Simulation summary

Bi2Ge3O9 [P63/m] | revTPSS | single-crystal elastic constant C33 71.0 GPa | single-crystal elastic constant C44 25.2 GPa | single-crystal elastic constant C66 42.0 GPa
zinc-blende aluminum phosphide [F-43m] | vdW-DF3-opt2 | single-crystal elastic constant C33 127 GPa | single-crystal elastic constant C44 61.5 GPa | single-crystal elastic constant C66 61.5 GPa
AgCd2AlTe4 [I-42m] | r2SCAN | single-crystal elastic constant C33 55.38 GPa | single-crystal elastic constant C44 21.64 GPa | Poisson's ratio νH in the Hill approximation 0.340 | polycrystalline longitudinal elastic wave velocity vl 3.428 km s⁻¹ | polycrystalline shear wave velocity 1.688 km s⁻¹ | elastic-constant Debye temperature TD 176.1 K
PdPt3Y4 [P4/mmm] | PBEsol | single-crystal elastic constant C33 169.0 GPa | single-crystal elastic constant C44 39.86 GPa | Poisson's ratio νH in the Hill approximation 0.350 | polycrystalline longitudinal elastic wave velocity vl 4.005 km s⁻¹ | polycrystalline shear wave velocity 1.925 km s⁻¹ | elastic-constant Debye temperature TD 235.1 K